Simulation summary

When Li3AlP2 (I-42d) is calculated with r²SCAN, the volume of the unit cell (24 atoms) is 386.2 Å³ and the volume per atom is 16.09 Å³.
When Cd3Cr8GeS16 (P-4m2) is calculated with r²SCAN, the volume of the unit cell (Z = 1) is 545.7 Å³.
When BiSbTe3 (Cc) is calculated with DFT-LDA, the volume of the unit cell is 645.1 Å³, the number of formula units Z is 4 and the volume per atom is 32.26 Å³.
When Ta4BC (P4/mcc) is calculated with PET-OMAD-S (machine-learned potential), the volume of the unit cell is 156.4 Å³ and the number of formula units Z is 2.
We ran r2SCAN+U+rVV10 on perovskite CaMoO3 and found that its volume of the unit cell is 238.0 Å³ and its number of atoms in the cell is 20.
We ran r2SCAN+U on SrMnO2 (C2/m) and found that its volume of the unit cell (16 atoms) is 221.4 Å³.
When Ta4TiN5 (P-6m2) is calculated with DFT-LDA, the volume of the unit cell (Z = 1) is 102.9 Å³.
We ran r²SCAN on Pt5SnP (P4/mmm) and found that its volume of the unit cell is 111.2 Å³ and its number of atoms in the cell is 7.
When CaAl2Se4 (I422) is calculated with HSEsol, the volume of the unit cell (14 atoms) is 342.2 Å³.
We ran r²SCAN on CaYIrRh3 (R3m) and found that its volume of the unit cell (hexagonal axes, Z = 3) is 316.8 Å³.
We ran r²SCAN on Si3C (Imm2) and found that its volume of the unit cell is 239.5 Å³ and its number of atoms in the cell is 16.
We ran r²SCAN on Y2Ir5InSi2 (P4/mbm) and found that its volume of the unit cell is 335.2 Å³ and its number of formula units Z is 2.
We ran r²SCAN on NpPtGa (P213) and found that its volume of the unit cell (Z = 4) is 273.5 Å³.
We ran r2SCAN+rVV10 on C15Bi2O15W3 (P-1) and found that its volume of the unit cell (Z = 2) is 1166 Å³.
When Ba3Ca2 (R3c) is calculated with r²SCAN, the volume of the unit cell (hexagonal axes, 30 atoms) is 1743 Å³.
When TaSi3Ge4 (R3m) is calculated with r²SCAN, the volume of the unit cell (hexagonal axes) is 531.9 Å³ and the number of atoms in the cell is 24.